1. high quartz (SiO2): PET-OMAD-S (machine-learned potential) unit-cell volume 124.7 Å³, number of atoms in the cell 9
2. Ba1 O6 S2 Sr1 (R-3): HISS unit-cell volume (hexagonal axes) 507.4 Å³, number of formula units Z 3
3. Ga1 Ir2 Sc1 (P4/mmm): DFT-r2SCAN unit-cell volume (4 atoms) 60.12 Å³
4. As1 Ga1 P1 Sb1 (Pm): DFT-PBE unit-cell volume (Z = 3) 309.5 Å³
5. Ca2 Pb1 (Fm-3m): DFT-PBE unit-cell volume 445.7 Å³, number of atoms in the cell 12
6. O4 Rb4 Rh1 (C2/m): DFT-PBEsol unit-cell volume 374.2 Å³, number of formula units Z 2
7. La1 Mg1 Pd1 (P-62m): PET-MAD-S 1.6 (machine-learned potential) unit-cell volume 215.6 Å³, number of formula units Z 3
8. Cs1 I1 O6 Sb4 (P6/mmm): r2SCAN+rVV10 unit-cell volume (12 atoms) 277.7 Å³